Simulation summary

At the PET-OMAD-S (machine-learned potential) level, cubic CuHf3N4 (Pm-3m, cubic) shows a cell volume V of 87.66 Å³ and a number of atoms in the cell of 8. At the HSEsol level, Mg4TeSe3 (Pmn21) shows a cell volume of 440.3 Å³, a number of formula units Z of 2 and a volume per atom of 27.52 Å³. According to PBE+U, monoclinic SrV2F10 (C2, monoclinic) has a volume of the conventional unit cell of 459.2 Å³ and a number of formula units Z of 2. According to PBE, hexagonal Ge3Sn3P8 (P-6, hexagonal) has a unit-cell volume of 379.1 Å³ and a number of formula units Z of 1. At the RPBE level, tetragonal Na3PS4 shows a cell volume of 377.1 Å³, a number of formula units Z of 2 and a volume per atom of 23.57 Å³. At the r2SCAN level, monoclinic YPd6Cd5 (P2/m, monoclinic) shows a unit cell volume (Z = 1) of 211.1 Å³ and a volume per atom of 17.59 Å³. According to r2SCAN, tetragonal Be4MnSe5 (I-4, tetragonal) has a cell volume V of 372.8 Å³, a number of atoms in the cell of 20 and a volume per atom of 18.64 Å³. According to PET-OMAD-S (machine-learned potential), tetragonal MgCd2ZnSe4 (P-42m, tetragonal) has a cell volume of 208.9 Å³, a number of formula units Z of 1 and a volume per atom of 26.12 Å³. At the r2SCAN+rVV10 level, tetragonal Ca2MnN2 (I4/mmm, tetragonal) shows a cell volume (Z = 2) of 157.9 Å³. According to r2SCAN, Cu4IrO4 (Immm) has a cell volume of 220.9 Å³ and a number of formula units Z of 2. According to PBEsol, fcc Cu has a unit cell volume of 45.44 Å³ and a number of atoms in the cell of 4. At the r2SCAN level, Ta2Ti3 (C2/m) shows a unit cell volume (10 atoms) of 175.8 Å³. At the PBE level, monoclinic FeNiSi2 (P21, monoclinic) shows a unit-cell volume of 89.57 Å³ and a number of atoms in the cell of 8. At the PBEsol level, Mg3ZnSe3S (P4/mmm) shows a unit cell volume of 152.7 Å³ and a number of atoms in the cell of 8. At the r2SCAN level, monoclinic GaSi4C4N (C2, monoclinic) shows a volume of the conventional unit cell (Z = 4) of 419.2 Å³. According to r2SCAN, monoclinic Cd2ZnSeTe2 (Cm, monoclinic) has a volume of the conventional unit cell of 368.5 Å³ and a number of formula units Z of 2. According to rigid-ion Morse (force field), tetragonal MgSnO3 (I4/mcm, tetragonal) has a unit cell volume (20 atoms) of 238.7 Å³. At the EAM (force field) level, tetragonal Fe3Co2 (P4/mmm, tetragonal) shows a unit cell volume of 114.4 Å³ and a number of formula units Z of 2. According to PET-OMat-S (machine-learned potential), Sb4GaAs5 (I-4) has a cell volume V (Z = 2) of 569.8 Å³ and a volume per atom of 28.49 Å³. At the PBEsol level, GaAlAs2 (Pmn21) shows a unit cell volume (8 atoms) of 182.6 Å³ and a volume per atom of 22.82 Å³. At the r2SCAN level, orthorhombic Pt2Ni3TiAl6 (Amm2, orthorhombic) shows a unit cell volume of 322.2 Å³ and a number of formula units Z of 2. According to LDA, hexagonal NbMoS4 (P-6m2, hexagonal) has a unit cell volume (6 atoms) of 105.0 Å³. At the r2SCAN level, tetragonal Ta5Se4 (I4/m, tetragonal) shows a volume of the unit cell (18 atoms) of 334.4 Å³ and a volume per atom of 18.58 Å³. According to TM, tetragonal Hf2ZrIn (P4/mmm, tetragonal) has a unit cell volume of 87.57 Å³, a number of formula units Z of 1 and a volume per atom of 21.89 Å³.